| compound | theory | remark | result |
|---|---|---|---|
| Ca3WO6(10-1) grown on ZnCr2O4(110) | r2SCAN+rVV10 | - | work of separation 2.73 J m⁻²; shortest interatomic distance across the interface 1.88 Å; interfacial dipole -1.24 eV |
| TaSi2(0001) grown on Mg2V2O7(001) | r2SCAN+rVV10 | this method failed a lab check: work of separation | work of separation 1.23 J m⁻² |
| Pd(110) grown on Sc2Se3(001) | r2SCAN+rVV10 | this method failed a lab check: work of separation | work of separation 2.11 J m⁻² |
| TiSi(001) grown on Ga2Se3(010) | r2SCAN+rVV10 | this method failed a lab check: work of separation | work of separation 1.13 J m⁻² |
| Os(0001) on InTaO4(010) (wolframite structure) | r2SCAN+rVV10 | this method failed a lab check: a work of adhesion's change between two substrates | work of separation 1.84 J m⁻²; work of adhesion Wad (at most 2γ_metal) 1.84 J m⁻²; equilibrium wetting angle θeq 120 ° |
| Pnma SrH2(001) on P63mc ZnS(10-10) [4H polytype] | r2SCAN+rVV10 | - | work of separation 1.15 J m⁻²; shortest interatomic distance across the interface 1.65 Å; interfacial dipole -2.76 eV |
| film of Ir(001) on Ta-terminated Ta2N(10−11) | r2SCAN+rVV10 | this method failed its lab check | work of separation 6.22 J m⁻²; work of adhesion Wad (at most 2γ_metal) 6.22 J m⁻²; equilibrium wetting angle θeq 41 ° |
| C2/c CaAl4O7(100) on P63/mmc MoTe2(0001) | r2SCAN+rVV10 | - | work of separation 0.336 J m⁻²; shortest interatomic distance across the interface 3.16 Å; interfacial dipole -0.0616 eV |
| MgTi2O5(001) grown on V2O5(001) | r2SCAN+rVV10 | - | work of separation 0.351 J m⁻²; shortest interatomic distance across the interface 2.13 Å; interfacial dipole -1.64 eV |
| Pa-3 MgTe2(110) on Ibam Ba2ZnAs2(010) | r2SCAN+rVV10 | - | work of separation 0.86 J m⁻²; shortest interatomic distance across the interface 2.57 Å; interfacial dipole 1.91 eV |
| WSe2(0001) grown on KAs(010) | r2SCAN+rVV10 | - | work of separation 0.226 J m⁻²; shortest interatomic distance across the interface 3.20 Å; interfacial dipole 1.71 eV |
| monoclinic HfZrO4(001) [ferroelectric hafnia (100)] grown on Ca2Sn(001) | r2SCAN+rVV10 | - | work of separation 1.38 J m⁻²; shortest interatomic distance across the interface 2.13 Å; interfacial dipole 1.03 eV |
| P-4m2 InGaP2(001) [zincblende (100)] on I-42m Cu2HgGeS4(001) | r2SCAN+rVV10 | - | work of separation 1.38 J m⁻²; shortest interatomic distance across the interface 2.23 Å; interfacial dipole 0.693 eV |
| ErAs(100) grown on FeP2(101) | r2SCAN+rVV10 | this method failed a lab check: work of separation | work of separation 1.80 J m⁻² |
| AgGaS2(103) grown on CuInS2(103), fit 2 | r2SCAN+rVV10 | - | work of separation 1.64 J m⁻²; shortest interatomic distance across the interface 2.29 Å; interfacial dipole 0.63 eV |
| cubic CdS(110) grown on Ba2CaWO6(112) | r2SCAN+rVV10 | - | work of separation 0.82 J m⁻²; shortest interatomic distance across the interface 2.16 Å; interfacial dipole 1.07 eV |
| P63/mcm Hf5Ge3(10-10) on F-43m ZnS(110) | r2SCAN+rVV10 | this method failed a lab check: work of separation | work of separation 2.53 J m⁻² |
| TiN(100) grown on Ti9Se2(010) | r2SCAN+rVV10 | - | work of separation 2.04 J m⁻²; shortest interatomic distance across the interface 2.04 Å; contact potential difference -1.13 eV |
| Fm-3m VH2(111) on P42/nmc HfO2(001) | r2SCAN+rVV10 | this method failed a lab check: work of separation | work of separation 0.93 J m⁻² |
| Imm2 Cu2SnTe3(010) on Fd-3m ZnGa2O4(110) | r2SCAN+rVV10 | this method failed a lab check: work of separation | work of separation 0.814 J m⁻² |
| LiOH(001) grown on SrTiO3(100) | r2SCAN+rVV10 | - | work of separation 0.717 J m⁻²; shortest interatomic distance across the interface 1.55 Å; interfacial dipole -0.465 eV |
| W2B(101) grown on tetragonal MoO2(101) | r2SCAN+rVV10 | - | work of separation 3.78 J m⁻²; shortest interatomic distance across the interface 1.92 Å |
| AgBr(100) grown on BaHfN2(001), fit 2 | r2SCAN+rVV10 | - | work of separation 0.951 J m⁻²; shortest interatomic distance across the interface 2.06 Å; interfacial dipole 1.86 eV |
| film of CoAl(110) on Al-terminated Ta2AlC(0001) | r2SCAN+rVV10 | - | work of separation 3.81 J m⁻²; work of adhesion Wad (at most 2γ_metal) 3.81 J m⁻²; equilibrium wetting angle θeq 64.8 °; interface spacing 2.09 Å |
| ZrTe2(0001) grown on Bi2Se3(0001) | r2SCAN+rVV10 | this method failed a lab check: work of separation | work of separation 0.30 J m⁻² |
| Sn(110) grown on CuAl2(110), fit 2 | r2SCAN+rVV10 | - | work of separation 1.67 J m⁻²; shortest interatomic distance across the interface 2.61 Å; contact potential difference 0.0837 eV |
| ZrMo2(100) grown on Bi2Ir2O7(100) | r2SCAN+rVV10 | - | work of separation 5.35 J m⁻²; shortest interatomic distance across the interface 1.99 Å; contact potential difference -1.03 eV |
| Na2HgO2(001) grown on Cu2ZnSnS4(001) | r2SCAN+rVV10 | - | work of separation 0.736 J m⁻²; shortest interatomic distance across the interface 2.05 Å |
| Sr4P2O(110) grown on NaErS2(0001) | r2SCAN+rVV10 | - | work of separation 0.96 J m⁻²; shortest interatomic distance across the interface 2.85 Å; interfacial dipole 0.83 eV |
| BiOI(001) grown on MgSe(100) | r2SCAN+rVV10 | - | work of separation 0.352 J m⁻²; shortest interatomic distance across the interface 3.33 Å; interfacial dipole -0.476 eV |
| Pm(0001) grown on Pr2O2Te(101), fit 2 | r2SCAN+rVV10 | this method failed a lab check: work of separation | work of separation 1.40 J m⁻² |
| Xe(110) grown on As2Te3(201) | r2SCAN+rVV10 | - | work of separation 0.119 J m⁻²; shortest interatomic distance across the interface 3.90 Å; interfacial dipole -0.127 eV |